Simulation summary

- Sc2TiN3 (space group Immm), same cell size and shape as Sc2ZrN3: DFT-r2SCAN resistivity ρ at 300 K 36.6 μΩ·cm
- Ir7Ga (space group Fm-3m): DFT-PBEsol resistivity ρ at 300 K 9.3 μΩ·cm
- SrPtGe2 (space group R-3m): DFT-r2SCAN resistivity ρ at 300 K 27.1 μΩ·cm
- AgCuSb (space group F-43m): DFT-PBEsol resistivity ρ at 300 K 8.3 μΩ·cm
- B2 MgRh: DFT-r2SCAN resistivity ρ at 300 K 4.4 μΩ·cm
- TiTe4 (space group P4/mcc): DFT-r2SCAN resistivity ρ at 300 K 96.0 μΩ·cm
- MoRu2Ni (space group P-6m2), P = 4.5 GPa: DFT-r2SCAN resistivity ρ at 300 K 26.7 μΩ·cm
- ordered Zr0.125Ti0.875N (space group Fm-3m): DFT-r2SCAN resistivity ρ at 300 K 20.0 μΩ·cm
- ZrHfGe2Sb2 (space group P4mm): DFT-PBEsol resistivity ρ at 300 K 19.4 μΩ·cm
- SrPtSb (space group P6_3/mmc): DFT-PBEsol (remark: doubtful) resistivity ρ at 300 K 56.2 μΩ·cm
- BaMgIn2Ge (space group Imm2): DFT-PBEsol resistivity ρ at 300 K 82.8 μΩ·cm
- TaCoGe (space group P6_3mc): DFT-PBEsol (remark: doubtful) resistivity ρ at 300 K 36.5 μΩ·cm
- Ru2PtNi (space group Cmmm), biaxially strained by +0.8% in the (100) plane: DFT-PBEsol resistivity ρ at 300 K 14.1 μΩ·cm
- Ta3Nb2Ag (space group P4/mmm): DFT-r2SCAN resistivity ρ at 300 K 34.7 μΩ·cm
- Zr2GaC (space group P63/mmc): DFT-PBEsol resistivity ρ at 300 K 24.6 μΩ·cm
- ordered ScTe0.5Se0.5 (space group R-3m): DFT-PBEsol resistivity ρ at 300 K 55.1 μΩ·cm
- YPd2Al (space group P63/mmc): DFT-r2SCAN resistivity ρ at 300 K 17.0 μΩ·cm
- Pd3Cu2Ag (space group P4/mmm): DFT-r2SCAN resistivity ρ at 300 K 3.9 μΩ·cm
- TiRu2Al3 (space group Pm): DFT-PBEsol resistivity ρ at 300 K 47.4 μΩ·cm
- CaLa2Mg (space group P4/mmm): DFT-PBEsol resistivity ρ at 300 K 66.1 μΩ·cm
- MnPtAl (space group P6_3/mmc): DFT-PBEsol resistivity ρ at 300 K 13.0 μΩ·cm
- BaLa2Te3 (space group P-3m1): PBEsol with spin–orbit coupling resistivity ρ at 300 K 40.0 μΩ·cm
- Zr2InC (space group R3m), same cell size and shape as Nb2InC: DFT-r2SCAN resistivity ρ at 300 K 12.1 μΩ·cm
- A15 W3Si: PBEsol with spin–orbit coupling resistivity ρ at 300 K 16.0 μΩ·cm [experiment: resistivity 93 μΩ cm (293 K)]